| compound | space group | functional | remark | result |
|---|---|---|---|---|
| RbNa₂AsO₄ | I4̄2m, No. 121 | r2SCAN | - | cell volume (Z = 2) 249.4 Å³ |
| MnCoPtNi₅ | Pmmm, No. 47 | PBE | - | volume of the unit cell 94.85 Å³; number of formula units Z 1; volume per atom 11.86 Å³ |
| NaGeAsS | P3m1, No. 156 | r2SCAN | - | volume of the unit cell 94.60 Å³; number of formula units Z 1 |
| rutile iron dioxide | - | r2SCAN | not the ground state; doubtful | cell volume 51.17 Å³; number of atoms in the cell 6 |
| Hf₂ZrNbO₈ | Amm2, No. 38 | PBEsol | - | unit cell volume (24 atoms) 258.8 Å³ |
| Si₂GeO₆ | C222, No. 21 | MACE-MPA-0 (machine-learned potential) | - | volume of the unit cell 267.0 Å³; number of atoms in the cell 18 |
| Sn₃Pt₂Se₁₀ | P3̄m1, No. 164 | r2SCAN+D3(BJ) | - | volume of the unit cell 360.3 Å³; number of atoms in the cell 15 |
| KLi₂Sb | R3m, No. 160 | PET-OMat-S (machine-learned potential) | - | volume of the conventional unit cell (hexagonal axes, 12 atoms) 369.7 Å³ |
| Mo₂Mn₃Ge₃ | P6₃/mcm, No. 193 | r2SCAN | - | unit cell volume 246.9 Å³; number of formula units Z 2 |
| Th₂InH₄ | I4/mcm, No. 140 | r2SCAN | - | cell volume 397.3 Å³; number of atoms in the cell 28 |
| cobalt(II) chromate | Cmcm, No. 63 | r2SCAN+U | - | cell volume (Z = 4) 285.4 Å³ |
| BiSbO₃ | R3m, No. 160 | HSE06 | - | unit cell volume (hexagonal axes) 340.4 Å³; number of atoms in the cell 15 |
| CuAg₇O₄ | R3̄m, No. 166 | PBE | - | unit-cell volume (hexagonal axes) 641.1 Å³; number of formula units Z 3 |
| ZrVI6 | P-31m | PET-OMat-S+D3(BJ) (machine-learned potential) | not the ground state | volume of the conventional unit cell 286.3 Å³; number of atoms in the cell 8; volume per atom 35.79 Å³ |
| CaPb₂Br₆ | R3̄m, No. 166 | r2SCAN+rVV10 | - | unit cell volume (hexagonal axes) 921.8 Å³; number of atoms in the cell 27 |
| SmPdP | P6₃/mmc, No. 194 | MACE-MPA-0 (machine-learned potential) | - | volume of the conventional unit cell (6 atoms) 118.6 Å³ |
| ordered Mg₀.₅Hg₀.₅Te | I4̄2d, No. 122 | PBEsol | - | cell volume (16 atoms) 542.4 Å³; volume per atom 33.90 Å³ |
| In4AlP5 | R3m | GFN1-xTB (tight binding) | - | cell volume V (hexagonal axes) 762.7 Å³; number of atoms in the cell 30; volume per atom 25.42 Å³ |
| Ba₃NiC₆ | P6₃/m, No. 176 | r2SCAN+rVV10 | - | unit cell volume (Z = 2) 453.6 Å³ |
| Hf₂PtSi₂ | Immm, No. 71 | PBEsol | - | conventional cell volume 162.0 Å³; number of atoms in the cell 10 |
| Ba₂LaNbO₆ | P2₁/c, No. 14 | r2SCAN | - | conventional cell volume 323.8 Å³; number of atoms in the cell 20; volume per atom 16.19 Å³ |
| C₂₂H₁₂Se₄ | P1̄, No. 2 | r2SCAN+D3(BJ) | - | unit cell volume 868.2 Å³; number of atoms in the cell 76; volume per atom 11.42 Å³ |
| LiCa₂SbO | P4/mmm, No. 123 | PBEsol | - | unit-cell volume 96.43 Å³; number of atoms in the cell 5; volume per atom 19.29 Å³ |
| ordered CdS₀.₅Se₀.₅ | R3m, No. 160 | PBEsol | - | volume of the unit cell (hexagonal axes, 12 atoms) 317.8 Å³ |